Calculated properties

NaLa2SbO6 in P21/c by PBE => unit cell volume (Z = 2) 286.6 Å³
tetragonal Nb₅Te₄ in I4/m, No. 87 by r2SCAN => volume of the unit cell 398.4 Å³, number of atoms in the cell 18
tetragonal PbBi in P4/nmm, No. 129 by optB86b-vdW => volume of the conventional unit cell (Z = 2) 127.7 Å³, volume per atom 31.92 Å³
monoclinic K₂Zn₂STe₂ in C2/m, No. 12 by PBEsol => cell volume (14 atoms) 405.4 Å³
orthorhombic V₆Cr₃B₂C₇ in Amm2, No. 38 by PBE => unit cell volume (36 atoms) 317.5 Å³
LaIrSi3 in I4mm by PBE => cell volume V (Z = 2) 182.9 Å³
orthorhombic KAsHf₂O₆ in Amm2, No. 38 by r2SCAN => unit-cell volume (20 atoms) 275.0 Å³
Cs2NaSnOF5 in I4mm by r2SCAN => volume of the conventional unit cell 360.6 Å³, number of formula units Z 2
tetragonal GaBP₂ in P4̄m2, No. 115 by PBEsol => unit cell volume (Z = 1) 61.88 Å³
hexagonal AlCu in P6̄m2, No. 187 by PBEsol => cell volume 26.53 Å³, number of formula units Z 1
AuLi2AsTe4 in P-42m by PBEsol => unit-cell volume (Z = 1) 236.1 Å³, volume per atom 29.51 Å³
rhombohedral scandium aluminate in R3c, No. 161 by PBE+rVV10L => unit cell volume (hexagonal axes, 30 atoms) 298.6 Å³